Simulation summary

[DFT-PBEsol] CaCuGa2Ge (I4mm, tetragonal): resistivity times mean free path, ρλ (along c) = 54.53 10⁻¹⁶ Ω m²